Computed values

Q: What does HSE06 give for SrCuIn2Sn (I4mm)?
A: The density of states within about 0.2 eV of the Fermi level is 0.212 states/eV per atom.

Q: What does r2SCAN give for ScMgAgIn (F-43m)?
A: The plasma frequency is 5.09 eV, the rms Fermi velocity is 7.71 ×10⁵ m/s and the resistivity times mean free path is 14.7 ×10⁻¹⁶ Ω m².

Q: What does r2SCAN give for Mg3HfRh4 (R-3m)?
A: The permittivity at 633 nm (ε1) is -6.4 and the permittivity at 633 nm (ε2) is 16.

Q: What does r2SCAN+U give for KNi3(PO4)(P2O7) (P21/c)?
A: The magnetic moment is 0.00 μB per atom.

Task: estimate the r2SCAN result for a (11-3)-oriented surface of ZnBeSe2 (Cm) (ZnBeSe-terminated, with Se beneath, from the bulk band edges).
Answer: surface ionization energy 5.86 eV

Task: estimate the r2SCAN result for CoRh2Al8 (Immm).
Answer: electrons per atom (filled shells, Co 3d) 8.1, band centre from the Fermi level (filled shells, Co 3d) -1.81 eV, electrons per atom (filled shells, Rh 4d) 8.5, band centre from the Fermi level (filled shells, Rh 4d) -3.51 eV, electrons per atom (filled shells, Al 3p) 2.1 and band centre from the Fermi level (filled shells, Al 3p) -4.47 eV

Task: estimate the r2SCAN result for V5GaC2 (Immm).
Answer: ratio of the second-greatest to the greatest of the three principal plasma energies 0.97, share of sunlight that a flat surface absorbs 42 %, transmittance of daylight through a film 200 nm thick 0.00 %, plasmonic quality −ε1/ε2 at 555 nm 0.00, reflectance at 555 nm 53 % and contrast of the reflectance between polarisations at 555 nm 9 points

Q: What does r2SCAN give for WRuPd (Cmcm)?
A: The states at Fermi level with spin-orbit coupling is 0.72 per eV per atom.